When FeRh9Zn2 (P4/mmm) is calculated with r2SCAN, the cell volume per atom is 13.6 Å3/atom.
When Ca₂PI (R3̄m) (at a temperature of 300 K) is calculated with r2SCAN+rVV10, the κL is 3.0 W m⁻¹ K⁻¹, the lattice contribution to thermal conductivity in the isotopically pure limit is 3.0 W m⁻¹ K⁻¹, the κph with boundary scattering for 100 nm grains is 2.3 W m⁻¹ K⁻¹, the lattice component of thermal diffusivity is 2.3 mm²/s, the isochoric heat capacity per unit volume is 1.34 MJ/(m³ K) and the heat-capacity-weighted relative anharmonic linewidth (% of phonon frequency) is 1.9.
We ran phonons alone in PBEsol, with the spins held in order, at 300 K on MnFeB₂ (Amm2) and found that its electronic mean free path ℓ (300 K, phonon scattering only) is 7.3 nm and its ρph(300 K) is 21.92 μΩ·cm.
When Ga₉NAs₈ (P31m) (biaxially strained by +0.8% in the (101̄0) plane) is calculated with r2SCAN, the ΔE vs. the undeformed cell is 1.311 meV per atom and the ⟨σ∥⟩ (tension positive) is 1.287 GPa.
When p-type transport in ordered MgTe₀.₅Se₀.₅ (P3m1) is calculated with HSE06 with spin–orbit coupling, the S (300 K, doping 1e+18 cm⁻³) is 488 uV/K, the S (300 K, doping 1e+19 cm⁻³) is 293 uV/K, the S (300 K, doping 1e+20 cm⁻³) is 117 uV/K and the S (300 K, doping 1e+21 cm⁻³) is 23 uV/K.
We ran r2SCAN with spin–orbit coupling on p-type transport in CaHf(PO₄)₂ (C2/m) and found that its S (600 K, doping 1e+18 cm⁻³) is 802 uV/K, its S (600 K, doping 1e+19 cm⁻³) is 604 uV/K, its S (600 K, doping 1e+20 cm⁻³) is 405 uV/K and its S (600 K, doping 1e+21 cm⁻³) is 203 uV/K.
When BaNiSe₂ (P4/nmm) is calculated with r2SCAN, the free-carrier plasma frequency is 1.48 eV, the rms band velocity at the Fermi level is 2.85 ×10⁵ m/s, the ρλ is 69.6 ×10⁻¹⁶ Ω m², the minimum unscreened plasma frequency is 0.50 eV, the largest intraband plasma frequency is 1.78 eV and the ρλ along the most favorable axis is 49.2 ×10⁻¹⁶ Ω m².
When cubic LaSb(100) on top of monoclinic Y₂SiO₅(101̄) is calculated with r2SCAN+rVV10 (remark: this method failed a lab check: work of separation), the ideal work of separation is 1.31 J/m^2.